Computed values

According to GGA-PBEsol, orthorhombic CdHg₄SeTe₄ [No. 44] has a cell volume V of 663.4 Å³ and a number of formula units Z of 2.
According to r2SCAN+U, orthorhombic RbKMnAl₄O₉ [No. 63] has a cell volume of 755.2 Å³ and a number of formula units Z of 4.